DFT results

orthorhombic TaWCr<sub>2</sub>P<sub>4</sub> (Amm2); PBEsol; unit cell volume (16 atoms) 215.8 Å³
triclinic PtNiGa (P-1); PBEsol; volume of the conventional unit cell (6 atoms) 78.60 Å³
CaCu5-type SrCu<sub>5</sub>; PBEsol; volume of the unit cell (Z = 1) 92.32 Å³
PtNi3Ge4 (Pmc21); LDA; volume of the conventional unit cell 217.2 Å³; number of atoms in the cell 16
tetragonal Fe<sub>2</sub>Rh<sub>5</sub>Pt (I4/mmm); PBEsol; unit cell volume (16 atoms) 213.4 Å³
tetragonal Cd<sub>2</sub>ZnS<sub>3</sub> (I-4m2); Stillinger-Weber (force field); conventional cell volume 276.0 Å³; number of atoms in the cell 12
RbSrAuTe (P4/mmm); r2SCAN+rVV10; unit cell volume 153.0 Å³; number of atoms in the cell 4
rhombohedral NaHF<sub>2</sub> (R-3m); PBEsol; cell volume V (hexagonal axes, 12 atoms) 143.0 Å³
rhombohedral ordered PbS<sub>0.25</sub>Se<sub>0.5</sub>Te<sub>0.25</sub> (R3m); GFN1-xTB (tight binding); unit cell volume (hexagonal axes) 630.7 Å³; number of atoms in the cell 24; volume per atom 26.28 Å³
nickeline (NiAs); PBE; volume of the unit cell 58.08 Å³; number of formula units Z 2
orthorhombic Sn<sub>2</sub>TeSe (Pmc2<sub>1</sub>); rVV10; volume of the unit cell 253.3 Å³; number of formula units Z 2
hexagonal AgTaS<sub>2</sub> (P-6m2); r2SCAN; conventional cell volume (Z = 1) 75.60 Å³; volume per atom 18.90 Å³
monoclinic LaMgSiO<sub>4</sub>F (C2/c); r2SCAN; cell volume V (32 atoms) 389.1 Å³
monoclinic C<sub>17</sub>H<sub>21</sub>BrO (P2<sub>1</sub>); r2SCAN+rVV10; unit cell volume (Z = 2) 717.6 Å³
AlCoB (P4/nmm); r2SCAN; unit cell volume 60.80 Å³; number of atoms in the cell 6
tetragonal Cs<sub>7</sub>TlPd<sub>4</sub>I<sub>24</sub> (I-42m); HSEsol; volume of the conventional unit cell (Z = 2) 2866 Å³
higher manganese silicide Mn<sub>4</sub>Si<sub>7</sub>; r2SCAN; cell volume (44 atoms) 513.0 Å³
La2TiIr3Ge4 (P-4m2); r2SCAN; unit-cell volume (10 atoms) 192.1 Å³
tetragonal SrHfPd<sub>2</sub> (P4/mmm); r2SCAN; unit cell volume (Z = 1) 86.79 Å³
Ti2W7Sn (P4/mmm); r2SCAN; unit-cell volume (10 atoms) 163.2 Å³; volume per atom 16.32 Å³
triclinic C<sub>14</sub>H<sub>10</sub>BrMnN<sub>2</sub>O<sub>3</sub>S (P-1); r2SCAN+rVV10; conventional cell volume (64 atoms) 732.2 Å³
tetragonal Sc<sub>2</sub>Ni<sub>2</sub>In (P4/mbm); r2SCAN; volume of the conventional unit cell 168.8 Å³; number of formula units Z 2; volume per atom 16.88 Å³
trigonal Ba<sub>3</sub>HfZrTiO<sub>9</sub> (P3m1); HSE06; unit cell volume 208.6 Å³; number of formula units Z 1
triclinic Ag<sub>6</sub>In<sub>3</sub>Ga<sub>2</sub> (P-1); r2SCAN; volume of the unit cell 217.9 Å³; number of atoms in the cell 11